Simulation summary

Q: What does SevenNet-l3i5 (machine-learned potential) give for Hf2NbAlC4 in Pmmm?
A: The lowest q = 0 optical phonon frequency ν_opt (minus sign if imaginary) is -75.65 1/cm.

Q: What does rVV10 give for Ta2Se in P4/nmm (uniaxial ε_[100] = +2.4%, ε⊥ = 0)?
A: The lowest q = 0 optical phonon frequency ν_opt (minus sign if imaginary) is 42.74 1/cm.

Task: estimate the PET-OMat-S (machine-learned potential) result for Pd3AuBi2Sb6 in R-3.
Answer: lowest q = 0 optical phonon frequency ν_opt (minus sign if imaginary) 27.34 1/cm

Q: What does r2SCAN give for AlBP2 in P-4m2 ((001) in-plane biaxial strain of -0.5%)?
A: The lowest q = 0 optical phonon frequency ν_opt (minus sign if imaginary) is 202.8 1/cm, the isotropic average of the lattice thermal conductivity tensor at 300 K is 97.59 W m-1 K-1, the basal-plane (⊥ c) lattice thermal conductivity at T = 300 K is 103.6 W m-1 K-1, the c-axis lattice thermal conductivity at 300 K is 85.61 W m-1 K-1 and the orientation-averaged phonon thermal conductivity at 300 K for isotopically pure material is 99.11 W m-1 K-1.

Task: estimate the PBEsol result for TaNb3AsBi3 in Pmm2 (+1.2% strain applied along the [010] axis).
Answer: lowest q = 0 optical phonon frequency ν_opt (minus sign if imaginary) 42.20 1/cm

Q: What does HSE06 give for In2B2P3As in P3m1?
A: The lowest q = 0 optical phonon frequency ν_opt (minus sign if imaginary) is -32.94 1/cm.

Q: What does MEAM (force field) give for MnNi5 in Cmmm (+3.38% [100]/[010] shear strain)?
A: The lowest q = 0 optical phonon frequency ν_opt (minus sign if imaginary) is 178.3 1/cm.

Q: What does PET-OMAD-S (machine-learned potential) give for Ca2Cu2NAs in P-6m2?
A: The lowest q = 0 optical phonon frequency ν_opt (minus sign if imaginary) is -165.1 1/cm.